Within DFT-HSE06, tetragonal As1 O1 Ru1 Y1 [P4/nmm, No. 129] is found to have a theoretical Eg of 0.0 eV. Within DFT-r2SCAN, tetragonal tantalum monoarsenide [I41md, No. 109] (temp. 300 K) (remark: metallic, and in good metals electrons carry most of the heat; the lattice part leaves out scattering by electrons, so may be too high) is found to have a κL of 33 W/(m·K), a κL (isotopically pure) of 33 W/(m·K), a κL at 100 nm grain size of 15 W/(m·K), a thermal diffusivity due to phonons of 15 mm²/s, a heat capacity at constant volume (Cv) of 2.22 MJ/(m³ K) and a mode-heat-capacity-weighted average anharmonic linewidth as a percentage of frequency of 0.28.